Computed values

r2SCAN+rVV10 run on Fm-3m Pd (100) on top of P4/nmm SrTiN2 (001) finished: shortest distance across = 2.12 Å, interface dipole = 3.34 eV
r2SCAN+rVV10 run on P63/mmc Ti2GaC(0001) on Pbcn BiVO4(010) finished: shortest distance across = 2.00 Å, interface dipole = -0.117 eV